Calculated properties

Within r2SCAN meta-GGA, a helium interstitial defect in Hf₅Ga₃ (No. 193) (remark: in a cell of 16 atoms) is found to have a binding energy of a single interstitial He atom of -2.25 eV and a partial atomic volume of a single added He atom of 4.8 Å³.